Simulation summary

At the PBEsol level, L12 ScPt3 in Pm-3m shows a volume of the unit cell (4 atoms) of 61.76 Å³. At the r²SCAN+rVV10 level, Y$_2$OsC$_2$ in Pnma shows a cell volume (Z = 4) of 321.0 Å³ and a volume per atom of 16.05 Å³. According to r²SCAN, CsSnSb in P6$_3$mc has a unit cell volume (Z = 2) of 251.6 Å³. According to r²SCAN, CaAl$_2$C$_2$ in P-3m1 has a cell volume of 64.80 Å³, a number of atoms in the cell of 5 and a volume per atom of 12.96 Å³.